Computed values

r²SCAN+rVV10 shifted to the HSE06 gap predicts that C8H12FeK2N12 (R-3, rhombohedral) has a refractive index at 589 nm (across c) of 1.71 and a refractive index at 589 nm (along c) of 1.63.
r²SCAN shifted to the HSE06 gap predicts that ZnTi(BO3)2 (P21/c) has a refractive index at 589 nm (at 19° from c) of 2.01, a refractive index at 589 nm (along b) of 2.04 and a refractive index at 589 nm (at 49° from a) of 2.09.